Calculated properties

r2SCAN predicts that epsilon-FeSi has a volume of the conventional unit cell of 85.45 Å³ and a number of atoms in the cell of 8.

r2SCAN predicts that SrCaTiO4 [No. 129] has a volume of the unit cell of 181.7 Å³ and a number of formula units Z of 2.

r2SCAN gives Ba2AgTaO5 [No. 52] a cell volume V of 573.5 Å³ and a number of formula units Z of 4.

LDA predicts that Sn5Si3 [No. 8] has a unit cell volume of 439.9 Å³ and a number of formula units Z of 2.